First-principles data

Calculations on Ba2ZrPbO6 (P4/mmm, #123) with SevenNet-l3i5 (machine-learned potential) yield a unit cell volume (Z = 1) of 159.2 Å³ and a volume per atom of 15.92 Å³. Calculations on Sn4Pb (I4/m, #87) with DFT-PBEsol yield a cell volume (10 atoms) of 272.7 Å³. With DFT-PBE, we obtain for LuPdSi (Pnma, #62) a volume of the conventional unit cell (12 atoms) of 217.1 Å³. With r2SCAN+rVV10, we obtain for MoTeS (P63mc, #186) a cell volume V of 128.1 Å³ and a number of formula units Z of 2. With OFR2, we obtain for Ag2Au2SnSb (P4mm, #99) a unit cell volume of 120.2 Å³ and a number of atoms in the cell of 6. With DFT-PBEsol, we obtain for Li2BeGeSe4 (I-4, #82) a unit cell volume of 342.9 Å³ and a number of formula units Z of 2. Calculations on BiSb5Ni6 (R32) with SevenNet-l3i5 (machine-learned potential) yield a unit cell volume (hexagonal axes) of 643.9 Å³ and a number of formula units Z of 3. With DFT-PBE, we obtain for thorium dodecaboride (Fm-3m, #225) a volume of the conventional unit cell (Z = 4) of 438.4 Å³. Calculations on Li3Sn (P63/mmc, #194) with DFT (r2SCAN) yield a conventional cell volume (Z = 2) of 163.0 Å³ and a volume per atom of 20.38 Å³. With DFT (r2SCAN), we obtain for MoP3 (P21/m) a cell volume V (8 atoms) of 132.0 Å³. Calculations on Hf2NbSb (P4/mmm) with MS-B86bl yield a unit cell volume of 81.45 Å³ and a number of formula units Z of 1. Calculations on Hf6TiC7 (R-3m) with DFT (r2SCAN) yield a volume of the unit cell (hexagonal axes, Z = 3) of 509.5 Å³. With DFT (r2SCAN), we obtain for CsLu7S11 (Cmce, #64) a cell volume (152 atoms) of 3859 Å³. Calculations on orthorhombic perovskite samarium orthoferrite with DFT-PBEsol yield a unit-cell volume of 227.8 Å³, a number of formula units Z of 4 and a volume per atom of 11.39 Å³. Calculations on Au3PSe4 (I-42m, #121) with hybrid DFT (HSE06) yield a cell volume of 392.3 Å³ and a number of atoms in the cell of 16. Calculations on TaMo2Si6 (C222, #21) with MACE-MPA-0 (machine-learned potential) yield a cell volume (18 atoms) of 248.6 Å³. Calculations on Cr2SeSI2 (Imm2, #44) with r2SCAN+rVV10 yield a volume of the unit cell (Z = 4) of 629.0 Å³. With SevenNet-l3i5 (machine-learned potential), we obtain for LiKSO4 (I-4, #82) a volume of the conventional unit cell (Z = 2) of 231.2 Å³. With DFT (r2SCAN), we obtain for TaNi3AlGa (Pmma, #51) a unit-cell volume (12 atoms) of 150.4 Å³. Calculations on LaZrN2 (R-3m) with DFT-PBEsol yield a unit cell volume (hexagonal axes) of 171.0 Å³, a number of formula units Z of 3 and a volume per atom of 14.25 Å³. With DFT (r2SCAN), we obtain for CdMnTe2 (R3m, #160) (remark: not the ground state) a cell volume V (hexagonal axes, Z = 3) of 404.4 Å³. Calculations on cobalt phosphosulfide (P21/c, #14) with DFT-PBEsol yield a unit cell volume of 156.4 Å³ and a number of formula units Z of 4. Calculations on RaCaMgAs2 (Cmc21, #36) with r2SCAN+rVV10 yield a cell volume (Z = 4) of 579.0 Å³ and a volume per atom of 28.95 Å³. With DFT (r2SCAN), we obtain for Tl2Pb2O3 (I213, #199) a unit cell volume of 792.1 Å³, a number of atoms in the cell of 28 and a volume per atom of 28.29 Å³.